Within r²SCAN+rVV10, a film of hexagonal NbN (10-10) on cubic Lu2O3 (110) is found to have a shortest film–substrate distance of 1.87 Å and an interfacial dipole of 3.04 eV. A vacancy on the Bi sublattice (V_Bi) in Bi2Se2S [R3m, No. 160] (site 3a at 0 0 0.2) was studied in r²SCAN+rVV10 with HSE06 band edges, where its E(+1/-3) - E_VBM equals 0.51 eV and its E_CBM - E(+1/-3) equals 0.60 eV. Ir(001) on ZnF2(110) (rutile structure) was studied in r²SCAN+rVV10 (remark: this method failed a lab check: a work of adhesion's change between two substrates), where its work of separation (WoS) equals 0.880 J m-2, its min(W_sep, 2γ_metal) equals 0.878 J m-2 and its Young–Dupré contact angle equals 139 degrees. CdScCsBr6 [P312, No. 149] was studied in HSE, where its calculated minimum vertical band gap equals 4.233 eV, its GH equals 4.99 GPa, its E_Hill equals 13.25 GPa, its C11 equals 25.93 GPa, its C12 equals 12.38 GPa and its C13 equals 8.44 GPa. Fe2Rb2Br7 [P1, No. 1] was studied in r²SCAN+U+rVV10, where its rubidium 4p occupation number per atom equals 6.0, its normalized first moment of the occupied Rb 4p projected density of states about the VBM equals -10.00 eV, its iron 3d occupation number per atom equals 6.1, its normalized first moment of the occupied Fe 3d projected density of states about the VBM equals -5.01 eV, its bromine 4p occupation number per atom equals 5.6 and its normalized first moment of the occupied Br 4p projected density of states about the VBM equals -2.25 eV. Within r²SCAN, BaTa2F12 [P1] is found to have a principal EFG component Vzz at the Ba site of 4.58 ×10²¹ V/m², a Ba quadrupolar asymmetry parameter ηQ of 0.18, an absolute value of eQV_zz/h at the barium nucleus of 26.2 MHz and a highest nuclear quadrupole resonance frequency of barium of 13.2 MHz. Within BEEF-vdW, Mg2LaZnP3 [P63/mmc] is found to have a harmonic average of the effective mass of holes over crystal directions of 0.261 m_e, a GH of 35.45 GPa, an E_Hill of 89.56 GPa, a C11 of 128.3 GPa and a C12 of 38.31 GPa. CuLi2As [P6_3/mmc, No. 194] was studied in r²SCAN, where its reflectance at 450 nm equals 39 %, its reflectance at 550 nm equals 33 %, its reflectance at 633 nm equals 32 % and its reflectance at 650 nm equals 32 %.